Computed values

| compound | symmetry | system | functional | result |
|---|---|---|---|---|
| Pt₆NiSb | Fmmm | - | r2SCAN+SOC | magnetic polarization J (spin only) 0.12 T |
| AlV | Cmmm | - | DFT (PBEsol) | B0 154 GPa |
| Ca12Co7FeO24 | P2 | - | r2SCAN+U | ΔE_hull 21 meV atom⁻¹; crystal density 4.50 g/cm^3 |
| spinel cadmium thioaluminate | - | - | r2SCAN shifted to the HSE06 gap | direct absorption onset at α = 10 μm⁻¹ 4.54 eV; α_direct at λ = 589 nm 0.00 per μm; η_max of an ideal 0.5 μm thick solar cell (direct transitions only) 0.8 % |
| YSc2In3Se6 | C2/m | - | r2SCAN+rVV10 | stiffness matrix element C11 84.4 GPa; stiffness matrix element C12 23.0 GPa; stiffness matrix element C13 28.5 GPa; stiffness matrix element C22 84.5 GPa; stiffness matrix element C23 28.0 GPa; stiffness matrix element C33 85.3 GPa |
| Zn₂SnCdTe₄ | I4̄ | uniaxial strain ∥ [001]: +1.5%, transverse dimensions constant | HSE06 hybrid DFT | lowest zone-center optical phonon frequency (negative if imaginary) 33.78 cm-1 |
| Sc2MnNi2Ga | P-3m1 | - | r2SCAN meta-GGA | heat of formation -0.47 eV per atom |
| Y4Te3S | R-3m | - | r2SCAN+rVV10 | electronic DOS at the Fermi energy 0.39 per eV per atom |
| La₂Sr₂O₅ | Cmcm | - | r2SCAN meta-GGA | volume 17.5 Å³ per atom |
| LaNiSi3 | I4mm | - | r2SCAN meta-GGA | average interband contribution to Im(ε) in the 800–2500 nm range 34 |
| UCo₂N₂ | R3̄m | - | r2SCAN meta-GGA | heat of formation -0.64 eV per atom |
| Nb2WB6 | R-3m | - | HSE06 hybrid DFT | volume 9.0 Å³ per atom |